First-principles data

Task: estimate the DFT-r2SCAN result for Mg1 Sc3 Zn4 in I4/mmm.
Answer: formation energy relative to the convex hull 0.0 meV per atom, atomization energy per atom 2.83 eV/atom, N(E_F) 0.40 per eV per atom, γ_bare 7.52 mJ/(mol K²) and theoretical density 4.86 g/cm³

Task: estimate the PBEsol+DMFT result for Co1 Cu5 in Cmmm.
Answer: linear specific heat coefficient γ 57.786 mJ/(mol K²)

Task: estimate the DFT-r2SCAN result for As2 Ba2 Cu1 Ni1 in P-6m2.
Answer: formation energy relative to the convex hull 44 meV per atom, atomization energy per atom 3.91 eV/atom, N(E_F) 0.42 per eV per atom, γ_bare 5.94 mJ/(mol K²) and theoretical density 6.17 g/cm³

Q: What does PBEsol+DMFT give for B6 Co2 Hf1 Ti1 in Amm2 ((1+1) SL)?
A: The linear specific heat coefficient γ is 4.33 mJ/(mol K²).

Q: What does PBEsol+DMFT give for MoTiGaC in P-3m1?
A: The linear specific heat coefficient γ is 3.032 mJ/(mol K²).

Task: estimate the DFT-r2SCAN result for Zr2AuIn in Pmmm.
Answer: formation energy relative to the convex hull 43 meV per atom, atomization energy per atom 4.77 eV/atom, N(E_F) 0.53 per eV per atom, γ_bare 5.04 mJ/(mol K²), theoretical density 9.88 g/cm³ and E_form (SOC) -0.495 eV/atom

Task: estimate the DFT-PBEsol result for ZrSi (zirconium monosilicide) in Fm-3m.
Answer: isotropically averaged linear thermal expansion coefficient (TEC) at room temperature 6.865 ppm/K, thermodynamic Grüneisen parameter γ_th at room temperature 1.297, C_P(T = 300 K) 44.62 J/(mol K) and S_298.15 50.14 J/(mol K)
In experiments on ZrSi (phase not stated), the linear thermal expansion coefficient is 8.3 10⁻⁶/K.

Q: What does DFT-r2SCAN give for Cu3 Fe1 Ni4 in I4/mmm?
A: The formation energy relative to the convex hull is 81 meV per atom, the atomization energy per atom is 4.35 eV/atom, the N(E_F) is 0.60 per eV per atom, the γ_bare is 11.20 mJ/(mol K²) and the theoretical density is 9.08 g/cm³.